DFT results

Formula  Symmetry  System  Functional  Remark  Result
SiC  P3m1  -2% biaxial strain in the (11-20) plane  MEAM (force field)  -  energy relative to the unstrained cell 12.57 meV/atom; mean in-plane stress, positive in tension -9.816 GPa
In6 La1 Y5  Immm  -  r²SCAN  -  highest phonon energy 22 meV
Bi1 Ga4 P1 Sb2  Pmm2  -  SevenNet-0 (machine-learned potential)  without LO-TO splitting  highest zone-center phonon 288 cm-1
Ba1 O3 Zr1  I4/mcm  Zr-site vacancy (VZr)  HSE  -  transition level above valence band (+4/+3) 0.54 eV; transition level below conduction band (+4/+3) 4.16 eV; transition level above valence band (0/-4) 1.45 eV; transition level below conduction band (0/-4) 3.25 eV
Li2 Nb1 S4 V1  P-6m2  -  WC  doubtful: the result may have an error that comes from the set-up or the analysis  electron effective mass 0.84 m_e
amorphous Mg0.6Ga0.4O1.2 on monolayer WSe2  -  -  dielectric-dependent PBE0  a learned potential made the glass; this method failed its lab check  computed insulator gap 5.315 eV
As2 Hf1  P4/nmm  -  r²SCAN  -  resistivity times mean free path along worst axis 40.0 ×10⁻¹⁶ Ω m²
Hf1 O4 V1  C2/m  -  r2SCAN+U  -  volume 13.0 Å³/atom
Cd2 Cs3 F9 Hg1  P-3m1  -  r²SCAN  -  hole mass (in the ab plane) 1.1 m_e; hole mass (along c) 1.2 m_e
As4 Cr1 Mo1  P-6m2  1 + 1 superlattice  GGA-PBEsol  -  shear modulus (Hill average) 47.67 GPa; Young's modulus (Hill average) 125.4 GPa; highest zone-centre vibration of the computed cell 385.0 cm⁻¹; Poisson's ratio (Hill average) 0.316; longitudinal speed of sound in a polycrystal 5.030 km/s; transverse speed of sound in a polycrystal 2.610 km/s
Fe1 O6 Si2 Zn1  C2/c  -  r2SCAN+U  -  vibrational free energy (50 K) 86 meV/atom; vibrational free energy (100 K) 85 meV/atom; vibrational free energy (200 K) 77 meV/atom; vibrational free energy (298 K) 63 meV/atom; vibrational free energy (600 K) -12 meV/atom; vibrational free energy (1000 K) -163 meV/atom
Ba1 Ge1 Hg1 Sr1  F-43m  -  MS-B86bl  -  density of states within about 0.4 eV of the Fermi level 0.220 states/eV per atom